At the r2SCAN level, orthorhombic Sc3Ir4Si4 in Immm shows a shear modulus of elasticity of 94.4 GPa, a modulus of elasticity of 244 GPa, a lateral contraction ratio ν of 0.29, a density of 9.80 g/cc, a bulk modulus B of 194 GPa and an AU of 0.21.
At the r2SCAN level, cubic Ra2AmIrO6 in Fm-3m shows an avg. Bader vol. (Ra) of 25.1 Å³, an avg. Bader vol. (Am) of 15.8 Å³, an avg. Bader vol. (Ir) of 11.6 Å³ and an avg. Bader vol. (O) of 12.7 Å³.
According to r2SCAN+U, monoclinic Cr4OF11 in P2 has a formation energy per atom of -2.89 eV atom⁻¹.
According to r2SCAN, SrCmAtO6 in P-31c has an energy offset ΔE to the next same-spin valence band of 0.00 eV.